When TaNbNi [Cmmm] is calculated with N12, the cell volume V (12 atoms) is 181.9 Å³ and the volume per atom is 15.16 Å³.
When LiLa6Al3Se14 [P3] is calculated with r²SCAN, the unit cell volume is 623.5 Å³ and the number of formula units Z is 1.
We ran r²SCAN on HfVN2 [P4/mmm] (remark: not the ground state; doubtful) and found that its unit-cell volume is 42.49 Å³ and its number of atoms in the cell is 4.
When Hf2ZrGeO8 [I-42m] is calculated with HSE06, the unit cell volume is 259.9 Å³ and the number of formula units Z is 2.
When IrRu [Pmmn] is calculated with r²SCAN, the unit cell volume (Z = 2) is 55.42 Å³.
We ran MEAM (force field) on Mn3Co [Pm-3m] and found that its volume of the unit cell is 47.56 Å³, its number of formula units Z is 1 and its volume per atom is 11.89 Å³.
We ran r2SCAN+U on NH4CuSO3 [R-3] and found that its unit cell volume (hexagonal axes) is 624.0 Å³ and its number of formula units Z is 6.
When C10H16Cl2N2O4 [P21/c] is calculated with r2SCAN+rVV10, the unit-cell volume is 648.7 Å³ and the number of formula units Z is 2.
When AlInGa2As4 [P-42m] is calculated with r²SCAN, the volume of the conventional unit cell (8 atoms) is 193.1 Å³.
We ran MACE-MPA-0 (machine-learned potential) on Sc4Tl3InSe8 [R-3m] and found that its unit cell volume (hexagonal axes, Z = 3) is 1270 Å³.
When TeMoO6 [P4cc] is calculated with RPBE, the cell volume V (16 atoms) is 222.0 Å³.
We ran PET-OMAD-S (machine-learned potential) on MgAg2SiSe4 [I-42m] and found that its unit cell volume (Z = 2) is 392.7 Å³.
When CsLi3Ta4O12 [Im-3] is calculated with SevenNet-l3i5 (machine-learned potential), the cell volume (40 atoms) is 474.5 Å³ and the volume per atom is 11.86 Å³.
When CrCoGe [P6_3/mmc] is calculated with PET-OMat-S (machine-learned potential), the unit-cell volume (Z = 2) is 73.00 Å³ and the volume per atom is 12.17 Å³.
We ran r2SCAN+rVV10 on Na2PaF7 [C2/c] and found that its volume of the unit cell is 520.8 Å³ and its number of atoms in the cell is 40.
When W3MoO12 [I4mm] is calculated with PET-OMAD-S (machine-learned potential), the cell volume V (32 atoms) is 445.6 Å³.
When B5P2AsSb2 [Imm2] is calculated with PET-OMAD-S (machine-learned potential), the volume of the conventional unit cell (20 atoms) is 284.9 Å³.
We ran LDA on MnSnH3 [Cmcm] and found that its unit cell volume (20 atoms) is 177.1 Å³.
When GdYNb2O8 [I-4m2] is calculated with SevenNet-0 (machine-learned potential), the cell volume is 368.9 Å³ and the number of atoms in the cell is 24.
We ran PET-OMat-S (machine-learned potential) on Zn4SSe3 [P3m1] and found that its volume of the unit cell (8 atoms) is 182.1 Å³ and its volume per atom is 22.76 Å³.
We ran PBEsol+U on BaAl2ZrO6 [R32] and found that its cell volume V (hexagonal axes) is 322.1 Å³, its number of formula units Z is 3 and its volume per atom is 10.74 Å³.
We ran PBE+D3(BJ) on CuSnO2 [P4mm] and found that its unit cell volume is 61.17 Å³, its number of atoms in the cell is 4 and its volume per atom is 15.29 Å³.
We ran HSE06 on MgHgZn2Te4 [Ama2] and found that its unit cell volume (32 atoms) is 1014 Å³.
We ran PBEsol on Hf2AlN [Immm] and found that its unit cell volume is 124.0 Å³ and its number of atoms in the cell is 8.
We ran rev-vdW-DF2 on OsO4 [C2/c] and found that its volume of the conventional unit cell (20 atoms) is 315.8 Å³.
When PbTiO4 [I4_1md] is calculated with r2SCAN+rVV10, the unit cell volume (Z = 4) is 289.2 Å³.
When Ti2TaSi3 [Cmmm] is calculated with PET-MAD-S 1.6 (machine-learned potential), the volume of the conventional unit cell (12 atoms) is 178.4 Å³.
When Cu2ZnSnS2Te2 [Fmm2] is calculated with PBEsol, the unit-cell volume (Z = 4) is 750.1 Å³ and the volume per atom is 23.44 Å³.
When orthorhombic SiS2 is calculated with rev-vdW-DF2, the volume of the unit cell is 288.7 Å³ and the number of formula units Z is 4.
When KInGe [P-6m2] is calculated with r2SCAN+rVV10, the unit cell volume (Z = 1) is 95.75 Å³.
When Au4InSnSb2 [Fmmm] is calculated with PET-OMat-S (machine-learned potential), the cell volume V (32 atoms) is 764.9 Å³.
When Al5O6(AsO4) [P-1] is calculated with r²SCAN, the unit cell volume (32 atoms) is 309.4 Å³ and the volume per atom is 9.670 Å³.